Simulation summary

Mg₂MnAl₃ in No. 166 / r²SCAN / unit cell volume (hexagonal axes) 310.1 Å³ / number of atoms in the cell 18